HSE06 gives BaYAlTe4 [P21/m] a calculated E_g of 1.40 eV. r2SCAN+D3(BJ) predicts that ZrMo3S8 [Imm2] (-1% isotropic strain within the (010) plane) has a first-shell S bond distance (max.) of 2.559 angstrom and a (010) out-of-plane strain of 0.395 %. HSE06 gives BaV2O6 [P21/c] a calculated direct band gap of 3.62 eV and a calculated band-gap energy (incl. SOC) of 3.62 eV. r2SCAN predicts that MgTaN2 [Pnma] (NSP calculation) has a D_calc of 9.38 g/cm³ and a cohesive energy (E_coh) of 6.15 eV/atom. r2SCAN+rVV10 shifted to the HSE06 gap gives RbGeSbTe3 [P21/m] a calculated onset–gap separation (E_onset − E_gap) of 0.31 eV, a direct absorption onset at α = 10 μm⁻¹ of 1.55 eV, a 589 nm absorption coefficient due to k-conserving transitions of 33 per μm and an ideal solar cell efficiency for a 0.5 μm thick absorber with direct absorption only of 23.3 %. r2SCAN+rVV10 with HSE06 band edges predicts that a selenium self-interstitial in ordered Mg0.2Cd0.8Se [I-4] has an emission linewidth at room temperature for electron capture by the +1 charge state of 0.30 eV. r2SCAN+D3(BJ)-ATM gives Ca3AuIn2 [P4/mmm] an average DOS within approximately ±0.4 eV of the Fermi level of 0.478 states/eV per atom. r2SCAN gives Hf2CuN [P63/mmc] a heat of formation of -0.91 eV/atom.